Calculated properties

According to r²SCAN, TiPtZn (P6̄2m, No. 189) has an energy above hull of 34 meV/atom, a cohesive energy of 4.70 eV/atom, a states at Fermi level of 0.53 per eV per atom, an unenhanced Sommerfeld coefficient of 3.78 mJ/(mol K²), a density of 11.39 g/cm³ and a formation energy with spin-orbit coupling of -0.748 eV/atom.
At the r²SCAN level, beta-TiCu₃ shows an energy above hull of 7 meV/atom, a cohesive energy of 4.19 eV/atom, a states at Fermi level of 0.64 per eV per atom, an unenhanced Sommerfeld coefficient of 6.08 mJ/(mol K²) and a density of 7.86 g/cm³.
According to r²SCAN, MnPd₁₄Sb (P4/mmm, No. 123) has an energy above hull of 11 meV/atom, a cohesive energy of 4.16 eV/atom, a states at Fermi level of 1.01 per eV per atom, an unenhanced Sommerfeld coefficient of 37.9 mJ/(mol K²), a density of 11.38 g/cm³ and a formation energy with spin-orbit coupling of -0.206 eV/atom.
According to r2SCAN+U, PbCuHgO₄ (Imma, No. 74) has an energy above hull of 34 meV/atom, a states at Fermi level of 0.013 per eV per atom, an unenhanced Sommerfeld coefficient of 0.21 mJ/(mol K²), a density of 9.22 g/cm³ and a formation energy with spin-orbit coupling of -0.754 eV/atom.
According to r²SCAN, Mg₄TiPt₅ (P4/mmm, No. 123) has an energy above hull of 9 meV/atom, a cohesive energy of 4.92 eV/atom, a states at Fermi level of 0.40 per eV per atom, an unenhanced Sommerfeld coefficient of 9.3 mJ/(mol K²), a density of 12.01 g/cm³ and a formation energy with spin-orbit coupling of -0.895 eV/atom.
According to r²SCAN, Ni2IrCu (P4/mmm) has an energy above hull of 61 meV/atom, a cohesive energy of 5.03 eV/atom, a states at Fermi level of 0.82 per eV per atom, an unenhanced Sommerfeld coefficient of 7.68 mJ/(mol K²), a density of 13.12 g/cm³ and a formation energy with spin-orbit coupling of 0.041 eV/atom.
At the r²SCAN level, NaAg7Cl12 (Im-3) shows an energy above hull of 30 meV/atom, a cohesive energy of 2.55 eV/atom, a states at Fermi level of 0.52 per eV per atom, an unenhanced Sommerfeld coefficient of 24.6 mJ/(mol K²) and a density of 4.26 g/cm³.
At the r²SCAN level, Ag₈MnSe₆ (Pmn2₁, No. 31) shows an energy above hull of 32 meV/atom, a cohesive energy of 2.97 eV/atom, a states at Fermi level of 0.14 per eV per atom, an unenhanced Sommerfeld coefficient of 5.1 mJ/(mol K²) and a density of 6.93 g/cm³.